Computed values

r²SCAN predicts that Mg5ZnSn6Sb12 in I-4 has a unit cell volume of 1641 Å³ and a number of formula units Z of 2. r²SCAN predicts that K2PdH2F8 in P21/c has a cell volume (26 atoms) of 361.7 Å³.